Calculated properties

When F2N2O6Zr (space group P-3m1) is calculated with r²SCAN+D3(BJ), the cell volume V is 129.9 Å³, the number of formula units Z is 1 and the volume per atom is 11.81 Å³. We ran r²SCAN+U on NiO4Sr3 (space group Pmmm) and found that its cell volume V (16 atoms) is 239.2 Å³. When MnNiCo6B4 (space group Amm2) is calculated with GGA-PBEsol, the cell volume V is 202.2 Å³ and the number of formula units Z is 2. When AlB3Sb4 (space group Amm2) is calculated with DFT-LDA, the cell volume V is 752.1 Å³ and the number of atoms in the cell is 32. We ran GGA-PBE on Al2GaO6Y (space group R3) and found that its cell volume V (hexagonal axes, 30 atoms) is 310.1 Å³. When As3Ra (space group C2/m) is calculated with r²SCAN+rVV10, the cell volume V (16 atoms) is 464.6 Å³. We ran optPBE-vdW on Ag2Nb (space group P6/mmm) and found that its cell volume V is 52.89 Å³, its number of atoms in the cell is 3 and its volume per atom is 17.63 Å³. We ran HSE on mercuric peroxide (space group Pa-3) and found that its cell volume V is 163.8 Å³ and its number of formula units Z is 4.